Computed values

PET-OMat-S (machine-learned potential) run on CdHg3ZnS5 [R3m] finished: formation energy per atom = -0.3 eV per atom
TPSS run on intermetallic Mg₆LaZr [P4/mmm, #123] finished: volume = 24 A^3/atom
r²SCAN with HSE06 band edges run on CaP (calcium phosphide) [P6̄2m, #189], O incorporated on the P sublattice, Wyckoff site 4h, x = 1/3, y = 2/3, z = 0.2 finished: acceptor level (0/−) above Ev = 0.05 eV, acceptor level (0/−) below Ec = 0.95 eV
r²SCAN+rVV10 with HSE06 band edges run on fcc Pt(100)/spinel MgIn₂S₄(100) interface (remark: this method failed a lab check: a barrier's change between two metals on one substrate) finished: electron injection barrier = 0.295 eV, hole injection barrier = 2.43 eV
r2SCAN meta-GGA run on La4ScMg [P4/mmm] finished: unscreened Drude plasma energy = 3.30 eV, smallest principal value of unscreened ħω_p = 2.51 eV, position of the lowest plasmon resonance = 10.43 eV, localised surface plasmon Q factor (−ε1/ε2) for 633 nm light = 0.48, opaque-surface solar absorptance α_sol = 33 %, daylight transmission at 10 nm thickness = 22 %
r2SCAN meta-GGA run on intermetallic CaLa₂Ni₄Al₂ [C2/m, #12] finished: unscreened Drude plasma energy = 3.26 eV, smallest principal value of unscreened ħω_p = 2.56 eV, position of the lowest plasmon resonance = 12.40 eV, localised surface plasmon Q factor (−ε1/ε2) for 633 nm light = 0.10, opaque-surface solar absorptance α_sol = 41 %, daylight transmission at 10 nm thickness = 26 %
PBE0 run on rock salt MgO, Al incorporated on the Mg sublattice paired with N incorporated on the O sublattice (remark: Al_Mg–N_O(+4) may not be converged) finished: binding energy of the complex for Al_Mg⁺ + N_O³⁺ ⇌ (Al_Mg–N_O)⁴⁺ (energy released on pairing) = -0.60 eV
r²SCAN+rVV10 run on Ca2CdSnCl8 [P2/m] finished: energy separation ΔE to the next valence band = 1.43 eV